[r2SCAN] Hf3Ti2TaN6 in P-6m2: shear elastic modulus = 179 GPa, Young's modulus E = 445 GPa
[r2SCAN+rVV10] ordered Sr0.5Ca0.5AuSb in No. 164: shear elastic modulus = 31.6 GPa, Young's modulus E = 80.4 GPa, Poisson's coefficient ν = 0.27, crystallographic density D_x = 8.04 g cm⁻³, bulk modulus = 52.4 GPa, universal anisotropy index (5G_V/G_R + K_V/K_R − 6) = 0.83
[r2SCAN] yttrium oxysulphate in No. 15: shear elastic modulus = 52.4 GPa, Young's modulus E = 139 GPa, Poisson's coefficient ν = 0.32, crystallographic density D_x = 4.79 g cm⁻³, bulk modulus = 131 GPa, universal anisotropy index (5G_V/G_R + K_V/K_R − 6) = 0.61
[r2SCAN+rVV10] Ba10Bi4O3 in No. 139: shear elastic modulus = 20.7 GPa, Young's modulus E = 52.9 GPa, Poisson's coefficient ν = 0.28, crystallographic density D_x = 6.52 g cm⁻³, bulk modulus = 39.2 GPa, universal anisotropy index (5G_V/G_R + K_V/K_R − 6) = 0.08
[r2SCAN+rVV10] AgAuInAlTe4 in No. 82: shear elastic modulus = 16 GPa, Young's modulus E = 44 GPa
[r2SCAN] Hf4Zn2CN in No. 164: shear elastic modulus = 84.6 GPa, Young's modulus E = 212 GPa, Poisson's coefficient ν = 0.25, crystallographic density D_x = 11.4 g cm⁻³, bulk modulus = 141 GPa, universal anisotropy index (5G_V/G_R + K_V/K_R − 6) = 0.33
[r2SCAN] ZrCo2Ga3 in P6/mmm: shear elastic modulus = 90.4 GPa, Young's modulus E = 226 GPa, Poisson's coefficient ν = 0.25, crystallographic density D_x = 8.10 g cm⁻³, bulk modulus = 150 GPa, universal anisotropy index (5G_V/G_R + K_V/K_R − 6) = 0.16
[r2SCAN] Zr2Ni2Sn in No. 136: shear elastic modulus = 68.8 GPa, Young's modulus E = 178 GPa, Poisson's coefficient ν = 0.29, crystallographic density D_x = 8.16 g cm⁻³, bulk modulus = 145 GPa, universal anisotropy index (5G_V/G_R + K_V/K_R − 6) = 0.03
[r2SCAN+rVV10] Th(CO3)(OH)2 in No. 4: shear elastic modulus = 37 GPa, Young's modulus E = 94 GPa
[r2SCAN+rVV10] Al2CS in No. 166: shear elastic modulus = 36 GPa, Young's modulus E = 91 GPa
[r2SCAN] Zr6C5 in No. 12: shear elastic modulus = 147 GPa, Young's modulus E = 352 GPa, Poisson's coefficient ν = 0.19, crystallographic density D_x = 6.39 g cm⁻³, bulk modulus = 192 GPa, universal anisotropy index (5G_V/G_R + K_V/K_R − 6) = 0.02
[r2SCAN] LaFeNiP2 in No. 119: shear elastic modulus = 55.5 GPa, Young's modulus E = 142 GPa, Poisson's coefficient ν = 0.28, crystallographic density D_x = 6.35 g cm⁻³, bulk modulus = 104 GPa, universal anisotropy index (5G_V/G_R + K_V/K_R − 6) = 0.77